First-principles data

## barium lead cadmium fluoride BaPbCd2F8 (I-4m2, #119)
DFT (r2SCAN) results
minimum Cd–F interatomic distance: 2.38 Å
minimum Pb–F interatomic distance: 2.53 Å
minimum Ba–F interatomic distance: 2.61 Å

## Co5Pt6Cu (Cmmm)
DFT (r2SCAN) results
nearest-neighbour spacing d(Co–Co): 2.58 Å
minimum Co–Pt interatomic distance: 2.62 Å
minimum Pt–Cu interatomic distance: 2.62 Å

## Cu2FeO5B ludwigite
r²SCAN+U results
minimum B–O interatomic distance: 1.37 Å
minimum Cu–O interatomic distance: 1.93 Å
minimum Fe–O interatomic distance: 2.01 Å

## silver scandium chromium oxide AgScCr2O7 (C2, #5)
r²SCAN+U results
minimum Cr–O interatomic distance: 1.66 Å
minimum Sc–O interatomic distance: 2.09 Å
minimum Ag–O interatomic distance: 2.30 Å

## strontium rhodium germanide SrRh3Ge2 (P6/mmm, #191)
DFT (r2SCAN) results
minimum Rh–Ge interatomic distance: 2.48 Å
minimum Sr–Ge interatomic distance: 3.31 Å

## intermetallic Sr2Ag (C2/m, #12)
DFT (r2SCAN) results
nearest-neighbour spacing d(Ag–Ag): 3.01 Å
minimum Sr–Ag interatomic distance: 3.25 Å

## intermetallic ScZrAl4 (F-43m, #216)
DFT (r2SCAN) results
nearest-neighbour spacing d(Al–Al): 2.66 Å
minimum Sc–Al interatomic distance: 3.12 Å
minimum Zr–Al interatomic distance: 3.12 Å

## NpSCl (Pmmn, #59)
r²SCAN+rVV10 results
minimum Np–S interatomic distance: 2.78 Å
minimum Np–Cl interatomic distance: 3.00 Å

## intermetallic TaNbSn4 (I4/mcm, #140)
DFT (r2SCAN) results
minimum Ta–Nb interatomic distance: 2.85 Å
minimum Nb–Sn interatomic distance: 2.95 Å

## strontium copper bromide SrCuBr3 (Pna21, #33)
r²SCAN+rVV10 results
minimum Cu–Br interatomic distance: 2.33 Å
minimum Sr–Br interatomic distance: 3.05 Å

## Au2BaSiS4 (I222, #23)
r²SCAN+rVV10 results
minimum Si–S interatomic distance: 2.15 Å
minimum Au–S interatomic distance: 2.34 Å
minimum Ba–S interatomic distance: 3.25 Å

## yttrium tin selenide Y3SnSe2 (Immm, #71)
r²SCAN+rVV10 results
minimum Y–Se interatomic distance: 2.94 Å
minimum Y–Sn interatomic distance: 2.96 Å